formula; space group; functional; result
Y2MoO4(SeO3)2; P-1; r²SCAN; "n-type DOS effective mass 11 m0; conduction-band effective DOS at 300 K 9.1e+20 cm^-3; energy separation between the two lowest conduction bands 0.00 eV; mh 11 m0; mdh* 9.7 m0; effective DOS Nv (T = 300 K) 7.6e+20 cm^-3"
YPd₂Ga₃; P6/mmm, hexagonal; r²SCAN; "reflectance (λ = 450 nm) 40 %; reflectance (λ = 550 nm) 52 %; reflectance (λ = 633 nm) 56 %; reflectance (λ = 650 nm) 56 %"